Simulation summary

At the r2SCAN level, AgIrBaGe [P4/nmm] shows a principal EFG component V_zz at the Ba site of -12.3 ×10²¹ V/m², a (V_xx − V_yy)/V_zz at the Ba site of 0.00, an abs(C_Q) for Ba of 70.4 MHz, a highest Ba NQR frequency of 35.2 MHz, a principal EFG component V_zz at the Ag site of 14.2 ×10²¹ V/m² and a (V_xx − V_yy)/V_zz at the Ag site of 0.00. According to r2SCAN, Au4Pd3Mn2 [C2/m] has a principal EFG component V_zz at the Mn site of -1.12 ×10²¹ V/m², a (V_xx − V_yy)/V_zz at the Mn site of 0.44, an abs(C_Q) for Mn of 8.96 MHz and a highest Mn NQR frequency of 2.59 MHz. According to r2SCAN+U, MgV2O4 [P-1] has a principal EFG component V_zz at the Mg site of -1.27 ×10²¹ V/m², a (V_xx − V_yy)/V_zz at the Mg site of 0.12, an abs(C_Q) for Mg of 6.12 MHz, a highest Mg NQR frequency of 1.83 MHz, a principal EFG component V_zz at the V site of -6.81 ×10²¹ V/m² and a (V_xx − V_yy)/V_zz at the V site of 0.80. At the r2SCAN level, BaSbO2Cl [Cmcm] shows a principal EFG component V_zz at the Cl site of 0.51 ×10²¹ V/m², a (V_xx − V_yy)/V_zz at the Cl site of 0.40, an abs(C_Q) for Cl of 0.998 MHz and a highest Cl NQR frequency of 0.512 MHz.